crystal, space group, theory, result
Mn2Ni3Au3, P-4m2, MACE-MPA-0 (machine-learned potential), cell volume 115.6 Å³; number of formula units Z 1
LaOs2, P63/mmc, AM05, cell volume 222.6 Å³; number of atoms in the cell 12
Mg-Hf-Zn compound MgHfZn₂, #225, r²SCAN, cell volume 273.9 Å³; number of formula units Z 4
WRe, Pm-3m, GGA-PBE, cell volume 31.16 Å³; number of atoms in the cell 2
C₁₆H₈F₆O₆S₂, #2, rVV10, cell volume (Z = 1) 422.8 Å³
ordered MgSn₀.₅Ge₀.₅O₂, #6, GGA-PBE, cell volume 124.6 Å³; number of atoms in the cell 8
indium telluride (In₂Te₃), #8, r2SCAN+rVV10, cell volume 331.5 Å³; number of atoms in the cell 10
Sn₃CO₈, #156, GGA-PBE, cell volume 278.7 Å³; number of formula units Z 1; volume per atom 23.23 Å³
zirconium telluride (Zr₁₉Te₂₀), #160, GGA-PBEsol, "cell volume (hexagonal axes, Z = 3) 2771 Å³; volume per atom 23.68 Å³"
sodium aluminum silicide (NaAlSi), #129, r²SCAN, cell volume 123.6 Å³; number of atoms in the cell 6; volume per atom 20.60 Å³
HfNbV4, F-43m, r²SCAN, cell volume 373.4 Å³; number of formula units Z 4
NiSiO₃, #148, rigid-ion Morse (force field), "cell volume (hexagonal axes, Z = 6) 273.6 Å³; volume per atom 9.119 Å³"
Bi₂Sr₄PN, #38, GGA-PBE, cell volume 502.3 Å³; number of atoms in the cell 16; volume per atom 31.39 Å³
Tl2SrPbI6, C2/m, GGA-PBEsol, cell volume (Z = 2) 808.4 Å³
barium platinum hydride (Ba₂PtH₆), #64, GGA-PBEsol, cell volume (36 atoms) 500.5 Å³
GeSb, #225, r²SCAN, cell volume (8 atoms) 192.0 Å³